Simulation summary

Sn4H8N2S2 (space group C2/c, no. 15), (001) plane strained biaxially by +2% by r2SCAN+rVV10 → longest H–X distance (X = first-shell neighbor) 1.718 Å, (001) out-of-plane strain -0.840 %
C26H10F2N4S2 (space group P-1), at 2 GPa by HSE06+D3 → longest H–X distance (X = first-shell neighbor) 1.082 Å, (V − V_0)/V_0 -11.20 %